Computed values

Calculations on monoclinic In₃SbSe₆ in P2₁/m with r²SCAN+rVV10 yield a 4p orbital population per Se atom (occupied states) of 4.5 and a mean energy of the filled selenium 4p states measured from the valence band edge of -2.49 eV.
Calculations on TiNbPdCu in P4mm with DFT (r2SCAN) yield a 3d orbital population per Cu atom (occupied states) of 9.6 and a band center ε_3d − EF of occupied Cu states of -3.48 eV.